First-principles data

optB88-vdW gives TlO (space group I4/mmm) a volume of the conventional unit cell (Z = 4) of 174.0 Å³.
DFT-r2SCAN predicts that monoclinic Pb2Sn2SeTe3 (space group C2/m, #12) has a cell volume (16 atoms) of 515.4 Å³.
DFT-PBEsol predicts that tetragonal NaAgGaBO4 (space group I-4, #82) has a unit-cell volume of 174.3 Å³ and a number of formula units Z of 2.
DFT-r2SCAN predicts that YRu2Zn2C (space group P4/mmm) has a volume of the unit cell (6 atoms) of 89.73 Å³ and a volume per atom of 14.95 Å³.
MACE-MPA-0 (machine-learned potential) predicts that rhombohedral intermetallic TiAu3 (space group R-3m, #166) has a unit cell volume (hexagonal axes, Z = 3) of 213.3 Å³.
MS-PBEl gives hexagonal intermetallic TaRu3 (space group P6_3/mmc, #194) a cell volume V of 115.7 Å³ and a number of formula units Z of 2.
DFT-r2SCAN predicts that LaFeRu (space group Imma) has a unit cell volume (12 atoms) of 221.6 Å³.
DFT-r2SCAN gives Pb8Cd(BO3)6 (space group R-3) a conventional cell volume (hexagonal axes, 99 atoms) of 1527 Å³.
DFT-r2SCAN predicts that KBa2TaO5 (space group P4/nmm) has a cell volume V (Z = 2) of 310.9 Å³.
mBEEF gives rock-salt PuSb a volume of the conventional unit cell (Z = 4) of 239.6 Å³.
mBEEF predicts that cubic intermetallic TiAgZn2 (space group Fm-3m, #225) has a volume of the conventional unit cell (16 atoms) of 243.0 Å³ and a volume per atom of 15.19 Å³.
DFT-PBEsol predicts that monoclinic Y3BiTi4O14 (yttrium bismuth titanium oxide) (space group C2/c, #15) has a volume of the conventional unit cell (88 atoms) of 1033 Å³ and a volume per atom of 11.74 Å³.